Simulation summary

tetragonal CoNiCu₂ (I4̄m2, tetragonal) by EAM (force field) → G_H 68.02 GPa, Young's modulus (Voigt–Reuss–Hill average) 176.6 GPa, C11 194.3 GPa, C12 119.8 GPa, C13 121.7 GPa, C33 196.2 GPa
tetragonal silver gallium telluride (P4̄m2, tetragonal) by DFT (PBEsol) → G_H 16.41 GPa, Young's modulus (Voigt–Reuss–Hill average) 44.37 GPa, C11 71.82 GPa, C12 32.89 GPa, C13 43.57 GPa, C33 66.73 GPa
orthorhombic HfZrMg₄ (Immm, orthorhombic) by MACE-MPA-0 (machine-learned potential) → G_H 33.76 GPa, Young's modulus (Voigt–Reuss–Hill average) 84.65 GPa, Hill-averaged Poisson ratio 0.254, longitudinal wave velocity of the polycrystalline aggregate 4.676 km/s, aggregate shear-wave velocity V_S 2.687 km/s, Debye characteristic temperature from elastic data 318.4 K
NaGeSb (P63mc) by PET-OMat-S (machine-learned potential) → G_H 15.12 GPa, Young's modulus (Voigt–Reuss–Hill average) 38.36 GPa, C11 62.12 GPa, C12 16.36 GPa, C13 14.35 GPa, C33 40.01 GPa
orthorhombic Cd₂Hg₂SSe₂Te (Amm2, orthorhombic) by PET-OMat-S (machine-learned potential) → G_H 13.75 GPa, Young's modulus (Voigt–Reuss–Hill average) 37.11 GPa, Hill-averaged Poisson ratio 0.349, longitudinal wave velocity of the polycrystalline aggregate 3.062 km/s, aggregate shear-wave velocity V_S 1.474 km/s, Debye characteristic temperature from elastic data 157.1 K
cubic Ca₂SiGeO₆ (Fm3̄m, cubic) by MACE-MPA-0 (machine-learned potential) → G_H 137.9 GPa, Young's modulus (Voigt–Reuss–Hill average) 329.0 GPa, max. Γ phonon freq. (computed cell) 861.7 cm⁻¹, Hill-averaged Poisson ratio 0.193, longitudinal wave velocity of the polycrystalline aggregate 8.901 km/s, aggregate shear-wave velocity V_S 5.489 km/s
monoclinic K₂Li₂PbO₄ (C2/m, monoclinic) by DFT (PBEsol) → G_H 31.22 GPa, Young's modulus (Voigt–Reuss–Hill average) 80.32 GPa, Hill-averaged Poisson ratio 0.286, longitudinal wave velocity of the polycrystalline aggregate 4.567 km/s, aggregate shear-wave velocity V_S 2.499 km/s
orthorhombic V₂W₃C₅ (Amm2, orthorhombic) by MACE-MPA-0 (machine-learned potential) → G_H 199.4 GPa, Young's modulus (Voigt–Reuss–Hill average) 514.4 GPa, Hill-averaged Poisson ratio 0.290, longitudinal wave velocity of the polycrystalline aggregate 7.520 km/s, aggregate shear-wave velocity V_S 4.091 km/s, Debye characteristic temperature from elastic data 631.8 K